Simulation summary

orthorhombic cadmium selenide CdSe [Cmc2$_{1}$] by PET-OMAD-S (machine-learned potential) -> unit cell volume 225.2 Å³, number of formula units Z 4, volume per atom 28.16 Å³
trigonal thallium titanium fluoride Tl$_{2}$TiF$_{6}$ [P$\bar{3}$m1] by DFT-r2SCAN -> unit cell volume 145.2 Å³, number of atoms in the cell 9
rhombohedral LaAlO$_{3}$ [R$\bar{3}$c] by MACE-MPA-0 (machine-learned potential) -> unit cell volume (hexagonal axes, 30 atoms) 335.3 Å³
orthorhombic intermetallic Sc$_{3}$Pd [Cmcm] by PET-OMat-S (machine-learned potential) -> unit cell volume (16 atoms) 350.3 Å³, volume per atom 21.89 Å³
rhombohedral Cs$_{2}$Na(CO$_{3}$)$_{2}$ [R$\bar{3}$m] by DFT-r2SCAN -> unit cell volume (hexagonal axes) 541.2 Å³, number of atoms in the cell 33
CsTlO2 [R-3m] by r2SCANh -> unit cell volume (hexagonal axes) 217.0 Å³, number of formula units Z 3, volume per atom 18.08 Å³
orthorhombic magnesium cadmium mercury selenide MgCdHgSe$_{3}$ [Imm2] by PET-MAD-S 1.6 (machine-learned potential) -> unit cell volume (Z = 2) 339.2 Å³
monoclinic sodium gallium iodide Na$_{4}$GaI$_{5}$ [C2/m] by DFT-r2SCAN -> unit cell volume (Z = 2) 686.6 Å³, volume per atom 34.33 Å³
tetragonal Li$_{2}$ClBr [P$\bar{4}$m2] by r2SCAN+rVV10 -> unit cell volume (4 atoms) 88.74 Å³
tetragonal calcium zinc silicide CaZnSi [I4$_{1}$md] by DFT-r2SCAN -> unit cell volume (Z = 4) 253.2 Å³
tetragonal intermetallic Ta$_{7}$NbAu$_{4}$ [I4mm] by PET-OMat-S (machine-learned potential) -> unit cell volume 430.7 Å³, number of formula units Z 2
Na2MnPt3 [R-3m] by DFT-r2SCAN -> unit cell volume (hexagonal axes) 319.0 Å³, number of atoms in the cell 18
monoclinic magnesium cadmium selenide Mg$_{2}$CdSe$_{3}$ [C2/m] by DFT-HSE06 -> unit cell volume (Z = 4) 510.8 Å³
tetragonal lanthanum silver chloride LaAg$_{5}$Cl$_{8}$ [I$\bar{4}$] by DFT-r2SCAN -> unit cell volume (28 atoms) 639.2 Å³, volume per atom 22.83 Å³
orthorhombic CaCTeO$_{5}$ [Pbca] by DFT-r2SCAN -> unit cell volume (64 atoms) 821.1 Å³
orthorhombic TiSbO$_{2}$ [Cmc2$_{1}$] by r2SCAN+U+rVV10 -> unit cell volume 2416 Å³, number of atoms in the cell 160, volume per atom 15.10 Å³
AgGeSb2 [I-42d] by r2SCAN+rVV10 -> unit cell volume (Z = 4) 468.2 Å³
Cs4ZnSb2 [R-3m] by r2SCAN+rVV10 -> unit cell volume (hexagonal axes) 1080 Å³, number of formula units Z 3
tetragonal lithium nickel zirconium oxide Li$_{2}$NiZrO$_{4}$ [I$\bar{4}$m2] by r2SCAN+U -> unit cell volume 153.9 Å³, number of atoms in the cell 16, volume per atom 9.620 Å³
hexagonal intermetallic MgRhGa [P$\bar{6}$2m] by DFT-r2SCAN -> unit cell volume (9 atoms) 145.6 Å³
LiPr2O3H [Immm] by MACE-MPA-0 (machine-learned potential) -> unit cell volume 169.1 Å³, number of formula units Z 2, volume per atom 12.08 Å³
tetragonal mercury gold iodide HgAuI$_{3}$ [I4$_{1}$22] by DFT-PBE -> unit cell volume (Z = 8) 6214 Å³
orthorhombic samarium vanadium phosphide SmVP$_{4}$ [Pbam] by DFT-PBE -> unit cell volume (24 atoms) 424.6 Å³
monoclinic Cs$_{2}$SiSe$_{4}$ [C2/m] by DFT-r2SCAN -> unit cell volume 1023 Å³, number of formula units Z 4